OFR2 predicts that CrGa2 in P6/mmm has an energy of formation of 0.15 eV/atom.
r²SCAN predicts that TaGeSi in P4/nmm has an energy of formation of -0.29 eV/atom.
r²SCAN predicts that Ba2SrGa2 in No. 164 has an energy of formation of -0.32 eV/atom.
r²SCAN gives ordered IrIn0.5Ga0.5 in No. 123 an energy of formation of -0.30 eV/atom.